Computed values

Crystal & Symmetry & System & Functional & Result \\
\hline
Mo$_{2}$RhCo$_{5}$ & Amm2, orthorhombic & Nb atom occupying a Mo lattice site (site 1 of 2), 1 out of 8 & PBEsol & substitution energy -0.62 eV \\
ordered Mg$_{0.5}$Zn$_{0.5}$S$_{0.875}$Se$_{0.125}$ & P3m1, trigonal & - & r2SCAN+SOC & harmonic mean of the directional hole effective masses 0.686 m₀ \\
Ta$_{3}$SBr$_{7}$ & Cm, monoclinic & Te atom occupying a Br lattice site, on the 2a site, fractional coordinates 0.44, 0, 0.27 & r2SCAN+rVV10 with HSE06 band edges & emission FWHM at 300 K for hole capture in charge state -1 0.24 eV \\
HgBe$_{3}$S$_{2}$Se$_{2}$ & Cmm2, orthorhombic & - & HSE06 & ρ$_{calc}$ 5.092 g/cm3; average nearest-neighbor distance ⟨d$_{NN}$⟩ 2.229 Å; lattice constant a 7.431 Å; length of lattice vector b 7.486 Å; unit-cell parameter c 5.272 Å; avg. distance from Be to its 4 NNs 2.220 Å \\